NbTe₂Br₂ (No. 12) was studied in r2SCAN+rVV10, where its volume of the unit cell (Z = 4) equals 586.4 Å³. Within DFT (PBE), NbSiC₂ (No. 160) is found to have a volume of the unit cell (hexagonal axes, 12 atoms) of 148.7 Å³. ScAlN2 (C2/m) was studied in DFT (r2SCAN), where its volume of the unit cell equals 159.3 Å³, its number of formula units Z equals 4 and its volume per atom equals 9.954 Å³. Within DFT (r2SCAN), Ba₂SbO₆ (No. 225) is found to have a volume of the unit cell (Z = 4) of 586.8 Å³. Within r2SCAN+D3(BJ), InGaTe3 (Cmc21) is found to have a volume of the unit cell (Z = 4) of 644.4 Å³ and a volume per atom of 32.22 Å³. K5AgO2Cl2 (Cmmm) was studied in r2SCAN+rVV10, where its volume of the unit cell equals 492.2 Å³ and its number of atoms in the cell equals 20. CaAl₄As₄S (No. 156) was studied in DFT (r2SCAN), where its volume of the unit cell (10 atoms) equals 231.0 Å³ and its volume per atom equals 23.10 Å³. Lu2S2Te (Immm) was studied in DFT (r2SCAN), where its volume of the unit cell equals 281.6 Å³, its number of formula units Z equals 2 and its volume per atom equals 28.16 Å³. Within DFT (PBE), LiMgHf₂Si₂ (No. 115) is found to have a volume of the unit cell (6 atoms) of 104.0 Å³ and a volume per atom of 17.33 Å³. Within DFT (r2SCAN), Pd5AlTe2 (I4/mmm) is found to have a volume of the unit cell of 305.1 Å³, a number of atoms in the cell of 16 and a volume per atom of 19.07 Å³. K₂ZrI₄Br₂ (No. 87) was studied in DFT-LDA, where its volume of the unit cell (Z = 2) equals 634.1 Å³. Within DFT (r2SCAN), HfZr₄O (No. 15) is found to have a volume of the unit cell (Z = 4) of 473.5 Å³. Within SevenNet-0 (machine-learned potential), MnFe2Co2 (Fmm2) (remark: doubtful: it relaxed to a cell whose proportions differ from the given one's by over 8%) is found to have a volume of the unit cell of 220.5 Å³ and a number of formula units Z of 4. TiSi₃O₈ (No. 71) was studied in DFT (PBEsol), where its volume of the unit cell (Z = 2) equals 204.1 Å³. Within r2SCAN+U, Cu₃NiO₄ (No. 2) is found to have a volume of the unit cell of 483.4 Å³ and a number of formula units Z of 6. Within HSE06+D3, HfAu₂ (No. 139) is found to have a volume of the unit cell of 105.5 Å³ and a number of formula units Z of 2. Within DFT (r2SCAN), La₃Sn₄ (No. 63) is found to have a volume of the unit cell (Z = 4) of 879.2 Å³. NiSnTe3 (Cm) was studied in r2SCAN+rVV10, where its volume of the unit cell (Z = 30) equals 4035 Å³ and its volume per atom equals 26.90 Å³. cadmium metaarsenate (No. 162) was studied in PET-OMat-S (machine-learned potential), where its volume of the unit cell equals 104.7 Å³ and its number of atoms in the cell equals 9. Within r2SCAN+U, W₃TeO₁₂ (No. 1) is found to have a volume of the unit cell (Z = 1) of 201.9 Å³. Ta63VN64 (Fm-3m) was studied in DFT (PBEsol), where its volume of the unit cell equals 5366 Å³ and its number of formula units Z equals 4. LaY₄Mg (No. 123) was studied in DFT (r2SCAN), where its volume of the unit cell equals 194.3 Å³ and its number of formula units Z equals 1. Within vdW-DF-cx, HfN (P63mc) is found to have a volume of the unit cell of 57.96 Å³ and a number of formula units Z of 2. CsOsF6 (R-3m) was studied in DFT-LDA, where its volume of the unit cell (hexagonal axes) equals 392.9 Å³ and its number of atoms in the cell equals 24.